Calculated properties

Formula	Symmetry	Functional	Result
K₅AuF₈	I4̄	r²SCAN	unit-cell volume 489.4 Å³; number of formula units Z 2
indium(II) sulfide (InS)	Pnnm	r2SCAN+D4	unit-cell volume 192.5 Å³; number of formula units Z 4
Y₂PdN₂	I4/mmm	MACE-MPA-0 (machine-learned potential)	unit-cell volume (Z = 2) 152.2 Å³; volume per atom 15.22 Å³
RuNiGe₄	R3̄m	GGA-PBEsol	unit-cell volume (hexagonal axes, Z = 3) 286.8 Å³
ScMnSi	P4/nmm	DFT-LDA	unit-cell volume 89.59 Å³; number of atoms in the cell 6
Sc3Al4	Immm	r²SCAN	unit-cell volume (14 atoms) 270.1 Å³
TaPd₅Zn₄	P4/mmm	r2SCAN+rVV10	unit-cell volume (10 atoms) 141.7 Å³; volume per atom 14.17 Å³
BaZn(CO₃)₂	R3̄c	HSE	unit-cell volume (hexagonal axes, 60 atoms) 754.8 Å³
Ca₃Cu₂O₄Br₂	I4/mmm	r2SCAN+rVV10	unit-cell volume (22 atoms) 345.0 Å³; volume per atom 15.68 Å³
N₂S₃O₂	C2/c	rVV10	unit-cell volume 473.7 Å³; number of formula units Z 4
USn	Pm-3m	r²SCAN	unit-cell volume (2 atoms) 53.46 Å³
rock-salt TiN	Fm-3m	RPBE	unit-cell volume 78.22 Å³; number of formula units Z 4
NiTh5Se4	I4/m	r2SCAN+rVV10	unit-cell volume 518.8 Å³; number of atoms in the cell 20
MgPb₄S₂Se₃	R3m	HSE	unit-cell volume (hexagonal axes) 792.1 Å³; number of formula units Z 3; volume per atom 26.40 Å³
Ba₃Cd₂Sn₃	Cmcm	r²SCAN	unit-cell volume 1087 Å³; number of formula units Z 4
I-copper tungsten sulfide	I4̄2m	rev-vdW-DF2	unit-cell volume 295.9 Å³; number of atoms in the cell 14
Ca2BiInS5	Cmc21	GGA-PBEsol	unit-cell volume 815.8 Å³; number of atoms in the cell 36
Ag₄MgNi₃O₈	R3̄m	r²SCAN	unit-cell volume (hexagonal axes, Z = 3) 545.8 Å³; volume per atom 11.37 Å³
CaLaNd2Te4	P4/mmm	r²SCAN	unit-cell volume (Z = 1) 262.1 Å³
Pd₃Sn₄	C2/m	GGA-PBEsol	unit-cell volume (14 atoms) 282.5 Å³
copper(II) sulphide (CuS)	F4̄3m	HSE	unit-cell volume (8 atoms) 139.3 Å³; volume per atom 17.42 Å³
tungsten triselenide (WSe₃)	Pm3̄m	rev-vdW-DF2	unit-cell volume (4 atoms) 119.5 Å³
half-Heusler titanium nickel stannide	F4̄3m	DFT-LDA	unit-cell volume 197.9 Å³; number of atoms in the cell 12
BaCaFeN2	C2/m	r²SCAN	unit-cell volume (Z = 4) 393.4 Å³; volume per atom 19.67 Å³